1. In [Im-3m]: DFT-LDA unit cell volume 49.18 Å³, number of atoms in the cell 2
2. CaMoN3 [C2/m]: r²SCAN conventional cell volume (20 atoms) 279.2 Å³, volume per atom 13.96 Å³
3. Hg8SeTe7 [R3m]: GGA-PBEsol unit-cell volume (hexagonal axes, 48 atoms) 1626 Å³
4. PtCoSi4 [R-3m]: GGA-PBEsol conventional cell volume (hexagonal axes, Z = 3) 253.9 Å³
5. La2ScAlO6 [R-3]: GGA-PBEsol volume of the conventional unit cell (hexagonal axes, 30 atoms) 357.1 Å³, volume per atom 11.90 Å³
6. La3In2Ge4 [C2/m]: PET-OMAD-S (machine-learned potential) conventional cell volume (18 atoms) 442.0 Å³
7. Be8Se9 [C2/c]: r²SCAN+rVV10 unit cell volume 1206 Å³, number of atoms in the cell 68
8. LiMg2Ga2 [P4/m]: GGA-PBEsol volume of the unit cell 178.7 Å³, number of atoms in the cell 10, volume per atom 17.87 Å³
9. Hf4CrN4 [I4/m]: r²SCAN unit cell volume (Z = 2) 219.4 Å³, volume per atom 12.19 Å³
10. PdAuAl4 [R-3m]: MACE-MPA-0 (machine-learned potential) conventional cell volume (hexagonal axes) 323.2 Å³, number of atoms in the cell 18, volume per atom 17.95 Å³
11. In2SnGeGa2S6 [Amm2]: r²SCAN cell volume (24 atoms) 504.1 Å³
12. dipotassium diselenide (KSe) [P-62m]: r²SCAN unit-cell volume 417.4 Å³, number of atoms in the cell 12, volume per atom 34.78 Å³
13. TiAg5 [P4/mmm]: r²SCAN conventional cell volume (Z = 1) 102.8 Å³, volume per atom 17.14 Å³
14. Si3C [P-4m2]: r²SCAN unit cell volume 58.80 Å³, number of atoms in the cell 4
15. ZrTi2 [P6/mmm]: r²SCAN unit-cell volume 58.95 Å³, number of atoms in the cell 3
16. RbSeO2F [P2_1/m]: GGA-PBEsol volume of the conventional unit cell 199.8 Å³, number of atoms in the cell 10, volume per atom 19.98 Å³
17. vanadium monoselenide (VSe) [P-6m2]: r²SCAN+rVV10 unit cell volume (2 atoms) 30.68 Å³
18. RbCs2NbO4 [I-42m]: GGA-PBEsol unit cell volume 412.7 Å³, number of atoms in the cell 16, volume per atom 25.79 Å³
19. TiSb4 [Cmmm]: HSE cell volume 262.9 Å³, number of formula units Z 2, volume per atom 26.29 Å³
20. K3MnPu2Se6 [C2/m]: r²SCAN+rVV10 unit cell volume (24 atoms) 675.8 Å³, volume per atom 28.16 Å³
21. Tl2GeS3 [P-1]: r²SCAN volume of the unit cell (12 atoms) 335.0 Å³, volume per atom 27.92 Å³
22. Hf3ZrO8 [P-42m]: PET-OMAD-S (machine-learned potential) conventional cell volume 131.1 Å³, number of formula units Z 1
23. TiMo2Al [F-43m]: r²SCAN volume of the unit cell 248.0 Å³, number of atoms in the cell 16
24. In2AlF6 [C2/m]: SevenNet-0 (machine-learned potential) cell volume 280.2 Å³, number of formula units Z 2, volume per atom 15.57 Å³